DFT results

SevenNet-l3i5 (machine-learned potential) predicts that AuCuO4Sr2 (C2/m, no. 12) has a lowest zone-centre optic mode frequency (negative when imaginary) of 59.51 cm-1.

r2SCAN+U gives AsLiO5V (Pnma, no. 62) a magnetic moment of 0.00 μB per atom.

N12 gives GePdTi (P-62m, no. 189) (+1% uniaxial strain along [11-20]) a density of states within about 0.2 eV of the Fermi energy of 0.478 states/eV per atom, a strain energy of 0.685 meV atom⁻¹ and a longitudinal stress in uniaxial tension (+) or compression (−) of 1.598 GPa.

r2SCAN gives the O_i defect in AlTiZr (P63/mmc, no. 194) a Δμ_tot of the cell upon incorporation of a single O atom of 1.08 μ_B.